DFT results

| Compound | Symmetry | Theory | ρλ along the worst axis [×10⁻¹⁶ Ω m²] |
|---|---|---|---|
| PdPt7Bi2P2 | I4/mmm | r2SCAN meta-GGA | 26.0 |